Q: What does HSE12s give for the (10-10) surface plane of SnPd5 in R32, no. 155 (film 4.2 angstroms in thickness)?
A: The workfunction is 4.65 eV.

Task: estimate the r²SCAN result for the (0001) surface of LiMgB3C3 in R-3c.
Answer: workfunction 3.08 eV

Task: estimate the r²SCAN result for the (110) surface of CaVO3 in C2/m (ending in half a plane of O over V).
Answer: workfunction 4.60 eV

Q: What does BEEF-vdW give for the (110) surface plane of ZnCrZr2 in P4/mmm, no. 123 (film 4.6 angstroms in thickness) (remark: doubtful)?
A: The workfunction is 4.22 eV.

Q: What does BEEF-vdW give for a free-standing 2D crystal of Zr2PS2 in R-3m, no. 166 (layer count 2)?
A: The workfunction is 5.78 eV.

Task: estimate the r²SCAN result for the (100) surface plane of Pt2LaGe2 in P2_1/c, no. 14 (Ge-terminated, with 2 Pt beneath).
Answer: workfunction 4.84 eV

Task: estimate the r²SCAN result for the (112) surface of CaLaCuAl7 in P4mm (ending in half a plane of Al over CuAl).
Answer: workfunction 4.04 eV

Task: estimate the vdW-DF-C09 result for a free-standing 2D crystal of ScCl in R-3m, no. 166 (layer count 2).
Answer: workfunction 4.48 eV

Task: estimate the r²SCAN result for the (11-20) surface of YSc2Mg6 in P6/mmm (ending in Mg (out of 3 Mg) over 2 Mg (out of 3 Mg) and YSc2).
Answer: workfunction 3.52 eV

Q: What does r²SCAN give for the (001) surface plane of ZnPt3Sr2Ge4 in P-4m2, no. 115 (terminated by half a layer of Sr, with Ge beneath)?
A: The workfunction is 2.12 eV.

Q: What does LDA give for the (110) surface plane of Sr2Si in Pnma, no. 62 (film 8.6 angstroms in thickness)?
A: The workfunction is 2.72 eV.

Task: estimate the r²SCAN result for the (100) surface plane of InCa6O8 in Fm-3m, no. 225 (Ca2InO4-terminated, with O beneath).
Answer: workfunction 4.85 eV

Q: What does vdW-DF2 give for a sheet of Zr3TiTe8?
A: The workfunction is 5.16 eV.

Q: What does r²SCAN give for the (01-12) surface of Ba4YMn3O12 in R-3m (ending in BaO over Ba)?
A: The workfunction is 4.41 eV.

Q: What does r²SCAN give for the (110) surface of PdInSb in F-43m?
A: The workfunction is 4.51 eV.

Q: What does WC give for the (010) surface plane of AgNiSr3 in C2/m, no. 12 (film 8.2 angstroms in thickness) (remark: doubtful: the cells may differ in a second way, such as a distortion that only some of them made, so their differences needn't come from the stated change)?
A: The workfunction is 1.02 eV.

Task: estimate the r²SCAN result for the (102) surface plane of RuTh3AsO5 in P4/nmm, no. 129.
Answer: workfunction 2.76 eV

Task: estimate the r²SCAN result for the (411) surface plane of V5Ge2B in I4/mcm, no. 140.
Answer: workfunction 4.23 eV

Q: What does r²SCAN give for the (001) surface plane of Sn4Mn4Pr3 in Immm, no. 71 (Pr-terminated, with 2 Mn beneath)?
A: The workfunction is 3.08 eV.

Task: estimate the r²SCAN result for the (001) surface plane of WVP4 in Cm, no. 8 (P-terminated, with W beneath).
Answer: workfunction 5.19 eV

Q: What does PBEsol give for the (210) surface plane of MnMo in Fd-3m, no. 227?
A: The workfunction is 4.32 eV.

Q: What does r2SCAN+D3(BJ)-ATM give for the (010) surface plane of AgRuO4 in P-1, no. 2 (film 4.8 angstroms in thickness)?
A: The workfunction is 5.58 eV.

Task: estimate the r²SCAN result for the (110) surface of Ca5InAl2 in I4/mcm (ending in half a plane of Ca over Al).
Answer: workfunction 3.22 eV

Task: estimate the r²SCAN result for the (011) surface plane of Co2LaCaGe4 in Amm2, no. 38 (Ca-terminated, with Ge beneath).
Answer: workfunction 3.25 eV